First-principles data

* CuSbO3F (P-1), at 300 K: DFT (r2SCAN) lattice thermal conductivity along the a axis 8.5 W/m-K, b-direction phonon thermal conductivity kph 6.8 W/m-K, lattice thermal conductivity along the c axis 8.7 W/m-K
* CaPb5Br12 (C2/m): r2SCAN+rVV10 (remark: has imaginary modes; without LO-TO splitting) top zone-centre optical mode 198 1/cm
* TbRuSi (Pnma): DFT (r2SCAN) Re εr at 633 nm wavelength 4.3, imaginary part of the dielectric function at 633 nm 19
* PtMgBi2O6 (P2_1/c): DFT (r2SCAN) 2p-projected electron count per O site in the occupied bands 5.0, O 2p-band center vs. VBM (occupied states) -3.54 eV
* In3Zn2La3 (Cmcm): DFT (r2SCAN) ρ × λ (worst axis) 63.2 ×10⁻¹⁶ Ω m²
* Ni7PtCuRu3 (Pmmm): vdW-DF2 near-Fermi-level density of states (DOS, window half-width ≈ 0.4 eV) 1.660 states/eV per atom
* aluminum antimonide (100) (F-43m)/InGaSb2 (001) (P-4m2) [zincblende (100)] stack, coincidence cell 4: r2SCAN+rVV10 (remark: not checked against measurements) valence-band edge of the film above that of the substrate -0.55 eV, conduction-band edge of the film above that of the substrate 0.85 eV
* Ga2Cu2Ba (C2/c): DFT (r2SCAN) nearest-neighbour bond length d(Cu–Ga) 2.41 angstrom, nearest-neighbour bond length d(Ba–Cu) 3.31 angstrom
* C26H36Cd2N2S6 (P-1), (001) surface, ending in S (out of CS) over H, CdH2 (out of CdCH6), C, 2 C, C, HS, 2 C, 2 C, HS, H, C, 2 C, C, CdCH6, H, CS and CNH2 and, on the other side, ending in H over CH4 (out of CdCH6), C (out of CS) and CNH2: r2SCAN+rVV10 avg. surface energy γs 0.28 J m-2, energy of occupied surface states above the valence band maximum 0.57 eV, surface LUMO depth below the bulk conduction band minimum 0.42 eV, tensile surface stress averaged over both faces and all in-plane directions 0.1 N/m
* double perovskite strontium aluminum niobate, niobium vacancy (V_Nb): r2SCAN with HSE06 band edges number of unpaired electrons in the +3 charge state 0.00, number of unpaired electrons in the +1 charge state 0.00, number of unpaired electrons in the 0 charge state 1, number of unpaired electrons in the -1 charge state 0.00, number of unpaired electrons in the -5 charge state 0.00
* AlPd2Sc4 (R-3m): DFT (r2SCAN) volume per atom 20.0 Å³/atom
* Rb2SnTe5 (I4/mcm): r2SCAN+rVV10 conduction-band effective mass 0.45 m_0